Nb4C3Bi2 (space group P-3m1) was studied in DFT (r2SCAN), where its unit cell volume equals 149.9 Å³ and its number of formula units Z equals 1.